DFT results

- baddeleyite-type HfO₂, Y_{Hf}-C_{O}: DFT-HSE06 binding energy Eb (C_{O}•••• + Y_{Hf}′ → (C_{O}–Y_{Hf})•••, positive means attraction) 1.07 eV, binding energy Eb (C_{O}••• + Y_{Hf}′ → (C_{O}–Y_{Hf})••, positive means attraction) 1.08 eV, binding energy Eb (C_{O}• + Y_{Hf}′ → (C_{O}–Y_{Hf})×, positive means attraction) 0.59 eV, binding energy Eb (C_{O}′ + Y_{Hf}′ → (C_{O}–Y_{Hf})′′, positive means attraction) -0.23 eV, binding energy Eb (C_{O}′′ + Y_{Hf}′ → (C_{O}–Y_{Hf})′′′, positive means attraction) -0.92 eV
- wurtzite AlN in P63mc, S on N's site next to a vacancy of N: DFT-r2SCAN (remark: S_N–v_N(+4) may not be converged) binding energy Eb (S_{N}• + V_{N}••• → (S_{N}–V_{N})••••, positive means attraction) -1.23 eV
- 4H-CSi, O_{C}-N_{C}: DFT-HSE06 binding energy Eb (EF at the VBM, positive means attraction) -0.87 eV, binding energy Eb (EF at midgap, positive means attraction) -0.87 eV, binding energy Eb (EF at the CBM, positive means attraction) 0.74 eV, binding energy Eb (neutral pair from neutral constituents, positive means attraction) 0.41 eV
- HfO₄Zr in Pc, no. 7, V_{O}-V_{O}, ordered mixed crystal: PBE0 binding energy Eb (V_{O}•• + V_{O}•• → (V_{O}–V_{O})••••, positive means attraction) -0.09 eV, binding energy Eb (V_{O}• + V_{O}• → (V_{O}–V_{O})••, positive means attraction) 0.03 eV, binding energy Eb (V_{O}× + V_{O}• → (V_{O}–V_{O})•, positive means attraction) 0.06 eV, binding energy Eb (V_{O}× + V_{O}× → (V_{O}–V_{O})×, positive means attraction) 0.01 eV, binding energy Eb (V_{O}′ + V_{O}′ → (V_{O}–V_{O})′′, positive means attraction) 0.31 eV, binding energy Eb (V_{O}′′ + V_{O}′′ → (V_{O}–V_{O})′′′′, positive means attraction) 0.32 eV
- α-Al2O3 in R-3c, Si on Al's site next to interstitial H: PBE0 binding energy Eb (Si_{Al}• + Hᵢ• → (Si_{Al}–Hᵢ)••, positive means attraction) -0.37 eV, binding energy Eb (Si_{Al}• + Hᵢ′ → (Si_{Al}–Hᵢ)×, positive means attraction) 0.54 eV
- quartz (O₂Si) in P3₂21, no. 154, Kᵢ-Al_{Si}: DFT-HSE06 (remark: the host may rearrange around Al_Si–K_i(-2); some electrons of Al_Si–K_i(-2) may be the host's own; the host may rearrange around K_i(-1)) binding energy Eb (Al_{Si}′ + Kᵢ′ → (Al_{Si}–Kᵢ)′′, positive means attraction) 0.01 eV
- A-La₂O₃, Hᵢ-V_{O}: DFT-HSE06 binding energy Eb (V_{O}•• + Hᵢ• → (V_{O}–Hᵢ)•••, positive means attraction) -0.32 eV, binding energy Eb (V_{O}′′ + Hᵢ′ → (V_{O}–Hᵢ)′′′, positive means attraction) 0.24 eV
- zinc-blende GaP in F-43m, Cd on Ga's site next to Si on Ga's site: DFT-r2SCAN binding energy Eb (Cd_{Ga}′ + Si_{Ga}• → (Cd_{Ga}–Si_{Ga})×, positive means attraction) 0.39 eV